Formula; Space group; Theory; Result
Sr2YScSe4; P2/m; r²SCAN+rVV10; unit-cell volume (Z = 1) 203.9 Å³
YBi2O4I; P4/mmm; HSE06+D3; "volume of the unit cell 140.0 Å³; number of formula units Z 1"
Zr2TaSbN4; P-6m2; MACE-MPA-0 (machine-learned potential); "unit cell volume (8 atoms) 107.1 Å³; volume per atom 13.39 Å³"
Sr3Mn2O6; I4/mmm; r²SCAN+U; "unit cell volume (Z = 2) 296.1 Å³; volume per atom 13.46 Å³"
ordered GeS0.4Te0.6; Cm; DFT-PBEsol; unit-cell volume (20 atoms) 466.0 Å³
Ca2RhCu2; Immm; DFT-r2SCAN; "cell volume V 194.9 Å³; number of atoms in the cell 10"
Ag4ZnAl3; I4/mmm; DFT-r2SCAN; volume of the unit cell (Z = 2) 258.1 Å³
PbSnNCl; R3m; PBE+D3(BJ); cell volume V (hexagonal axes, 12 atoms) 263.7 Å³